Simulation summary

Crystal; Symmetry; Functional; Field gradient Vzz (Cu) [×10²¹ V/m²]; Field gradient's asymmetry (Cu); Quadrupole coupling size (Cu) [MHz]; Highest NQR line (Cu) [MHz]; Field gradient Vzz (O) [×10²¹ V/m²]; Field gradient's asymmetry (O)
C6H5CuOS; P212121; r²SCAN+rVV10; 11.5; 0.10; 61.4; 30.7; -14.8; 1